orthorhombic Na3La2(BO3)3 (Amm2) | r2SCAN meta-GGA | electron mass (along c) 0.58 m_e | electron mass (along a) 0.58 m_e | electron mass (along b) 0.69 m_e
monoclinic Ca2Te2O7 (Cm) | r2SCAN meta-GGA | electron mass (at 9° from [101]) 1.2 m_e | electron mass (along b) 1.5 m_e | electron mass (at 26° from c) 1.6 m_e
trigonal Rb3MgHg2F9 (P-3m1) | r2SCAN meta-GGA | electron mass (in the ab plane) 0.47 m_e | electron mass (along c) 0.59 m_e
BaCuTaSe4 (P21/m) | r2SCAN+rVV10 | electron mass (at 12° from a) 0.65 m_e | electron mass (along b) 1.9 m_e | electron mass (at 12° from the normal to the ab plane) 4.0 m_e
triclinic C18H20Ag2N8 (P-1) | r2SCAN+rVV10 | electron mass (at 13° from the normal to the bc plane) 2.0 m_e | electron mass (at 12° from b) 4.5 m_e
rhombohedral LaTc3O12 (R3c) | r2SCAN meta-GGA | electron mass (in the ab plane) 10 m_e | electron mass (along c) 7.5 m_e
triclinic FrMn(HSO4)(SO4)·2H2O (P1) | r2SCAN+U | electron mass (at 12° from the normal to the ac plane) 0.48 m_e | electron mass (at 12° from the normal to the bc plane) 0.49 m_e | electron mass (at 13° from c) 0.50 m_e
defect chalcopyrite HgAl2Se4 (I-4) | r2SCAN meta-GGA | electron mass (in the ab plane) 0.18 m_e | electron mass (along c) 0.33 m_e
triclinic Ag2CdZn3Ga2S8 (P1) | r2SCAN meta-GGA | electron mass (at 2° from a) 0.18 m_e | electron mass (at 10° from b) 0.21 m_e | electron mass (at 9° from the normal to the ab plane) 0.21 m_e
SrCo3O(PO4)3 (P21/m) | r2SCAN+U | electron mass (at 2° from a) 20 m_e
monoclinic C8H3Cl2FN2 (P2_1/c) | r2SCAN+rVV10 | electron mass (along a) 6.2 m_e | electron mass (normal to the ab plane) 15 m_e | electron mass (along b) 21 m_e
tetragonal CrSnF4 (I4_1md) | r2SCAN+U | electron mass (in the ab plane) 2.7 m_e | electron mass (along c) 4.6 m_e
trigonal copper(I) phosphate (Cu3PO4) (P-3m1) | r2SCAN meta-GGA | electron mass (in the ab plane) 0.59 m_e | electron mass (along c) 7.2 m_e
C14H4Br10 (P-1) | r2SCAN+rVV10 | electron mass (at 13° from [11−1]) 0.39 m_e | electron mass (at 20° from [111]) 0.64 m_e | electron mass (at 18° from a) 6.0 m_e
monoclinic InF2 (C2/c) | r2SCAN meta-GGA | electron mass (at 4° from the normal to the bc plane) 0.44 m_e | electron mass (at 4° from c) 0.59 m_e | electron mass (along b) 0.62 m_e
Tl2Pb2Te3 (C2/m) | r2SCAN+rVV10 | electron mass (at 15° from a) 0.13 m_e | electron mass (at 15° from the normal to the ab plane) 0.17 m_e | electron mass (along b) 0.26 m_e
triclinic Mg7NiSi4O16 (P-1) | r2SCAN+U | electron mass (at 7° from the normal to the ac plane) 27 m_e | electron mass (at 7° from a) 33 m_e
rhombohedral Ca3Ni3PdO8 (R-3m) | r2SCAN+U | electron mass (in the ab plane) 0.92 m_e | electron mass (along c) 1.2 m_e
tetragonal Li2SrNbF8 (I-4) | r2SCAN meta-GGA | electron mass (in the ab plane) 5.8 m_e
hexagonal AgCuFe2O4 (P-6m2) | r2SCAN+U | electron mass (in the ab plane) 2.2 m_e
orthorhombic CaY2O4 (Cmcm) | r2SCAN meta-GGA | electron mass (along a) 0.52 m_e | electron mass (along b) 0.85 m_e | electron mass (along c) 1.7 m_e
rhombohedral K3Pm3NpS8 (R-3m) | r2SCAN+rVV10 | electron mass (in the ab plane) 2.8 m_e
triclinic MgSnP2O7 (P-1) | r2SCAN meta-GGA | electron mass (at 19° from [1−11]) 1.1 m_e | electron mass (at 12° from [11−1]) 3.2 m_e | electron mass (at 15° from [011]) 7.9 m_e
monoclinic La2Ti2SiO9 (C2/m) | r2SCAN meta-GGA | electron mass (along b) 0.84 m_e
tetragonal Tl2MnCrF6 (I4/mmm) | r2SCAN+U | electron mass (in the ab plane) 0.40 m_e | electron mass (along c) 0.77 m_e
C6H12N2O8S2 (P-1) | r2SCAN+rVV10 | electron mass (at 2° from a) 2.4 m_e | electron mass (at 13° from [011]) 26 m_e
rhombohedral CsNdS2 (R-3m) | r2SCAN+rVV10 | electron mass (in the ab plane) 0.47 m_e | electron mass (along c) 0.61 m_e
orthorhombic KAg2Cd2F7 (Imm2) | r2SCAN meta-GGA | electron mass (along c) 0.51 m_e | electron mass (along a) 0.53 m_e | electron mass (along b) 0.86 m_e
monoclinic TbHoCl3 (C2/m) | r2SCAN+rVV10 | electron mass (along b) 0.87 m_e | electron mass (at 6° from c) 1.4 m_e | electron mass (at 6° from the normal to the bc plane) 6.5 m_e
rhombohedral Ta2Mo2O11 (R-3m) | r2SCAN+rVV10 | electron mass (in the ab plane) 0.68 m_e | electron mass (along c) 1.9 m_e
triclinic C36H20N10O10Pb2 (P-1) | r2SCAN+rVV10 | electron mass (at 5° from a) 2.4 m_e | electron mass (at 10° from c) 8.1 m_e | electron mass (at 8° from the normal to the ac plane) 12 m_e
CsUCl5 (C2/c) | r2SCAN+U | electron mass (along a) 28 m_e